First-principles data

[r2SCAN] rhombohedral Ca2MgPd3 (R-3m): phonon-limited resistivity at 300 K along the best direction = 6.36 μΩ cm, ratio of the highest to the lowest resistivity by direction = 1.65, phonon-limited resistivity at 77 K by Ziman's formula in r2SCAN = 1.62 μΩ cm, rise of the phonon-limited resistivity with temperature at 300 K in r2SCAN = 0.35 % per K, Drude lifetime of the electrons at 300 K in r2SCAN = 26.3 fs, plasma energy in r2SCAN = 4.64 eV
[r2SCAN] NbW (Imma): phonon-limited resistivity at 300 K along the best direction = 5.33 μΩ cm, ratio of the highest to the lowest resistivity by direction = 1.39, phonon-limited resistivity at 77 K by Ziman's formula in r2SCAN = 0.78 μΩ cm, rise of the phonon-limited resistivity with temperature at 300 K in r2SCAN = 0.373 % per K, Drude lifetime of the electrons at 300 K in r2SCAN = 15.5 fs, plasma energy in r2SCAN = 7.22 eV
[PBEsol] Hf2InC MAX phase (P6_3/mmc): phonon-limited resistivity at 300 K along the best direction = 8.99 μΩ cm, ratio of the highest to the lowest resistivity by direction = 4.93, phonon-limited resistivity at 77 K by Ziman's formula = 1.90 μΩ cm, rise of the phonon-limited resistivity with temperature at 300 K = 0.38 % per K, Drude lifetime of the electrons at 300 K = 24.2 fs, plasma energy in PBEsol = 4.06 eV
[PBEsol] hexagonal InNbS2 (P-6m2): phonon-limited resistivity at 300 K along the best direction = 51.05 μΩ cm, ratio of the highest to the lowest resistivity by direction = 1.14, phonon-limited resistivity at 77 K by Ziman's formula = 10.62 μΩ cm, rise of the phonon-limited resistivity with temperature at 300 K = 0.36 % per K, Drude lifetime of the electrons at 300 K = 10.4 fs, plasma energy in PBEsol = 2.90 eV
[PBEsol] hexagonal Zr2Be3Si (P-6m2): phonon-limited resistivity at 300 K along the best direction = 16.92 μΩ cm, ratio of the highest to the lowest resistivity by direction = 1.71, phonon-limited resistivity at 77 K by Ziman's formula = 2.45 μΩ cm, rise of the phonon-limited resistivity with temperature at 300 K = 0.42 % per K, Drude lifetime of the electrons at 300 K = 11.3 fs, plasma energy in PBEsol = 4.31 eV
[PBEsol] tetragonal CoNiP (P4/nmm): phonon-limited resistivity at 300 K along the best direction = 26.35 μΩ cm, ratio of the highest to the lowest resistivity by direction = 1.43, phonon-limited resistivity at 77 K by Ziman's formula = 5.41 μΩ cm, rise of the phonon-limited resistivity with temperature at 300 K = 0.36 % per K, Drude lifetime of the electrons at 300 K = 19.5 fs, plasma energy in PBEsol = 2.93 eV
[PBEsol] tetragonal Pd4CuInSi (P4/mmm): phonon-limited resistivity at 300 K along the best direction = 5.89 μΩ cm, ratio of the highest to the lowest resistivity by direction = 1.68, phonon-limited resistivity at 77 K by Ziman's formula = 1.35 μΩ cm, rise of the phonon-limited resistivity with temperature at 300 K = 0.36 % per K, Drude lifetime of the electrons at 300 K = 27.2 fs, plasma energy in PBEsol = 4.72 eV
[r2SCAN] NiRhAs (P4/nmm): phonon-limited resistivity at 300 K along the best direction = 12.26 μΩ cm